Simulation summary

NbNi3P3 (Pnma) was studied in r²SCAN+rVV10, where its unit cell volume equals 362.6 Å³, its number of atoms in the cell equals 28 and its volume per atom equals 12.95 Å³.

Within MACE-MPA-0 (machine-learned potential), IrNi3Ge4 (P21/m) is found to have a unit cell volume of 229.9 Å³ and a number of formula units Z of 2.

NiAg (Pmma) was studied in MACE-MPA-0 (machine-learned potential), where its unit cell volume equals 57.81 Å³, its number of atoms in the cell equals 4 and its volume per atom equals 14.45 Å³.

Within DFT (r2SCAN), BiMoO4 (P21/c) is found to have a unit cell volume of 331.2 Å³ and a number of formula units Z of 4.

Within SevenNet-0 (machine-learned potential), Hg2AsCl (R3m) is found to have a unit cell volume (hexagonal axes, 12 atoms) of 380.8 Å³.

Mo3IrPtAl3 (P3) was studied in DFT (PBEsol), where its unit cell volume equals 357.6 Å³ and its number of atoms in the cell equals 24.

SnSi (P63mc) was studied in DFT (PBEsol), where its unit cell volume equals 107.4 Å³, its number of atoms in the cell equals 4 and its volume per atom equals 26.85 Å³.

CoPd (Pm-3m) was studied in SevenNet-l3i5 (machine-learned potential), where its unit cell volume (Z = 1) equals 27.59 Å³.

La2SiP4 (P21/m) was studied in DFT (r2SCAN), where its unit cell volume equals 322.1 Å³ and its number of formula units Z equals 2.

Within vdW-DF3-opt2, La2GeSi (Pmc21) is found to have a unit cell volume of 206.9 Å³, a number of formula units Z of 2 and a volume per atom of 25.87 Å³.

Within rev-vdW-DF2, CdPTe3 (R-3) is found to have a unit cell volume (hexagonal axes) of 905.0 Å³, a number of atoms in the cell of 30 and a volume per atom of 30.17 Å³.

Within rev-vdW-DF2, Ba3InN (C2/m) is found to have a unit cell volume of 697.2 Å³, a number of atoms in the cell of 20 and a volume per atom of 34.86 Å³.

Within HSE03, MgSc4Ir2 (R-3m) is found to have a unit cell volume (hexagonal axes, Z = 3) of 416.4 Å³.

HfNbCN (R3m) was studied in PET-OMAD-S (machine-learned potential), where its unit cell volume (hexagonal axes, 12 atoms) equals 135.3 Å³ and its volume per atom equals 11.27 Å³.

RhCu3Al4 (P4/mmm) was studied in MACE-MPA-0 (machine-learned potential), where its unit cell volume equals 105.8 Å³ and its number of atoms in the cell equals 8.

B19 AuCd (Pmma) was studied in hybrid DFT (HSE06), where its unit cell volume equals 75.71 Å³ and its number of formula units Z equals 2.

Within r²SCAN0, Al2Ga2SnAs2Se (C2) is found to have a unit cell volume (Z = 2) of 390.1 Å³.

Within DFT (PBEsol), VMoN (I41md) is found to have a unit cell volume (12 atoms) of 131.3 Å³.

AgCu8 (I4/mmm) was studied in BEEF-vdW, where its unit cell volume (Z = 2) equals 234.7 Å³.

Within hybrid DFT (HSE06), trirutile CoTa2O6 is found to have a unit cell volume of 206.1 Å³ and a number of formula units Z of 2.

Sn4SiGe3 (Pmm2) was studied in DFT (r2SCAN), where its unit cell volume equals 226.3 Å³, its number of atoms in the cell equals 8 and its volume per atom equals 28.29 Å³.

TiSe2Br2 (C2/m) was studied in rVV10, where its unit cell volume (20 atoms) equals 516.7 Å³.

In2Al5Sb4As3 (R3m) was studied in hybrid DFT (HSE06), where its unit cell volume (hexagonal axes, Z = 3) equals 1180 Å³.

NaBaHfBiO6 (P4/nmm) was studied in SevenNet-0 (machine-learned potential), where its unit cell volume (20 atoms) equals 296.7 Å³ and its volume per atom equals 14.83 Å³.